Calculated properties

Q: What does DFT (r2SCAN) give for rhombohedral Sr3VAsO8 (R3m)?
A: The lowest optical-branch frequency at the BZ center (negative for an imaginary mode) is -56.34 1/cm, the average ε∞ is 3.373, the directionally averaged long-wavelength refractive index is 1.837 and the linear birefringence (e-ray index minus o-ray index) is 0.014.

Task: estimate the DFT (r2SCAN) result for tetragonal Sc2RhPd (P4/mmm).
Answer: Sc–Rh nearest-neighbor distance 2.79 Å and Sc–Pd nearest-neighbor distance 2.84 Å

Q: What does PBEsol+SOC give for rhombohedral Ti3Cd2 (R-3m) (lattice fixed to that of Ti3Al2)?
A: The computed energy band gap is 0.00 eV.

Q: What does DFT (r2SCAN) give for cubic Ca3NTe (Pm-3m)?
A: The electronic DOS at the Fermi energy is 0.31 per eV per atom.